When Ga2SnSe3 (space group P3m1) is calculated with r²SCAN+rVV10, the magnetic moment is 0.00 μB per formula unit.
When V6GaSi (space group Pm-3) is calculated with DFT-PBE, the magnetic moment is 1.36 μB per formula unit.
We ran DFT (r2SCAN) on Cu5Si2 (space group Pmmn, #59) and found that its magnetic moment is 0.00 μB per formula unit.
We ran DFT (LDA) on Co4SiGe (space group P4/mmm, #123) (remark: doubtful; another spin order may be lower) and found that its magnetic moment is 1.47 μB per formula unit.
We ran r²SCAN+rVV10 on Ga2Ge3Bi5 (space group R-3m, #166) and found that its magnetic moment is 0.00 μB per formula unit.
When Pb2ZrRuO6 (space group Fm-3m, #225) is calculated with SCAN, the magnetic moment is 0.00 μB per formula unit.
We ran DFT-PBEsol on Ru3Co4Cu (space group Cm, #8) (remark: another spin order may be lower) and found that its magnetic moment is 5.95 μB per formula unit.
We ran DFT (r2SCAN) on Li2ScMg15Ge9 (space group F222, #22) and found that its magnetic moment is 0.00 μB per formula unit.
When TlBiCdSe3 (space group R3m, #160) is calculated with r²SCAN+rVV10, the magnetic moment is 0.00 μB per formula unit.
When Na3Fe4O8 (space group P-4, #81) is calculated with r²SCAN+U, the magnetic moment is 1.00 μB per formula unit.
We ran DFT (r2SCAN) on monoclinic lutetium oxide (space group C2/m, #12) and found that its magnetic moment is 0.00 μB per formula unit.
When CrTi2O5 (space group Cmcm) is calculated with r²SCAN+U, the magnetic moment is 0.00 μB per formula unit.
We ran r²SCAN+rVV10 on CuMgTeSe3O10 (space group P1, #1) and found that its magnetic moment is 0.00 μB per formula unit.
When UNiB4 (space group I4/mmm, #139) is calculated with DFT (r2SCAN), the magnetic moment is 0.00 μB per formula unit.
We ran DFT (r2SCAN) on Mn4Fe2PbAs (space group P-4m2, #115) (remark: another spin order may be lower) and found that its magnetic moment is 16.08 μB per formula unit.
When Mn2Al2PbGe (space group P4mm, #99) is calculated with DFT-PBE (remark: another spin order may be lower), the magnetic moment is 3.30 μB per formula unit.